DFT results

Ag2K3Rb3O2 (space group P-4m2); PBE; volume of the conventional unit cell: 339.8 Å³; number of atoms in the cell: 10
AuBi2S2Cl3 (space group C2/m); vdW-DF3-opt2; volume of the conventional unit cell: 385.1 Å³; number of atoms in the cell: 16
C4Cl3CoO4Ge (space group R3); optB88-vdW; volume of the conventional unit cell (hexagonal axes): 730.9 Å³; number of formula units Z: 3; volume per atom: 18.74 Å³
In2Mg3Ba (space group P63/mmc); r2SCAN; volume of the conventional unit cell: 347.4 Å³; number of formula units Z: 2; volume per atom: 28.95 Å³
W3GeSi5 (space group Fmm2); PET-OMat-S (machine-learned potential); volume of the conventional unit cell: 502.2 Å³; number of formula units Z: 4
InSbTe3 (space group R3m); r²SCAN+rVV10; volume of the conventional unit cell (hexagonal axes, 15 atoms): 481.8 Å³
HfSrO3 (space group Cmcm); r²SCAN+rVV10; volume of the conventional unit cell (40 atoms): 542.4 Å³
GaAsSiO (space group P4/nmm); PBEsol; volume of the conventional unit cell (8 atoms): 136.6 Å³
HgBe3S2Se2 (space group Pmm2); r2SCAN; volume of the conventional unit cell (8 atoms): 146.4 Å³
AlWV6 (space group Pm-3); r2SCAN; volume of the conventional unit cell: 110.9 Å³; number of formula units Z: 1
Bi12TiO20 (space group I23); HSE06; volume of the conventional unit cell: 1074 Å³; number of formula units Z: 2
AuPt (space group R-3m); r2SCAN; volume of the conventional unit cell (hexagonal axes, 6 atoms): 98.04 Å³
Ag3NiIn2 (space group Pm); r2SCAN; volume of the conventional unit cell: 104.9 Å³; number of atoms in the cell: 6; volume per atom: 17.48 Å³
AlCa3N3 (space group P4/mmm); PBEsol; volume of the conventional unit cell: 110.5 Å³; number of formula units Z: 1; volume per atom: 15.78 Å³
ZnAu2GeTe4 (space group I-4); r²SCAN+SOC; volume of the conventional unit cell: 477.0 Å³; number of atoms in the cell: 16
InAu2Ni2Pd (space group P3m1); PBEsol; volume of the conventional unit cell: 89.24 Å³; number of atoms in the cell: 6
MnNi2S3 (space group P63/mcm); r2SCAN; volume of the conventional unit cell: 180.0 Å³; number of atoms in the cell: 12
Zr2V2C3N (space group R-3m); PBEsol; volume of the conventional unit cell (hexagonal axes): 251.6 Å³; number of atoms in the cell: 24
Mg3TiPd4 (space group P4/mmm); mBEEF; volume of the conventional unit cell (Z = 1): 125.2 Å³
AlCuAg2 (space group P4mm); PET-MAD-S 1.6 (machine-learned potential) (remark: doubtful: it relaxed to a cell whose proportions differ from the given one's by over 8%); volume of the conventional unit cell (4 atoms): 60.55 Å³; volume per atom: 15.14 Å³
AlScN2 (space group R-3m); optB88-vdW; volume of the conventional unit cell (hexagonal axes, 12 atoms): 119.1 Å³
NaGeAs (space group P3m1); r²SCAN+D3(BJ); volume of the conventional unit cell (3 atoms): 68.95 Å³; volume per atom: 22.98 Å³
Pt2Zr3Hf (space group P4mm); r2SCAN; volume of the conventional unit cell: 118.6 Å³; number of formula units Z: 1
BaSr3Sn4O12 (space group Pmm2); SevenNet-l3i5 (machine-learned potential); volume of the conventional unit cell (20 atoms): 280.6 Å³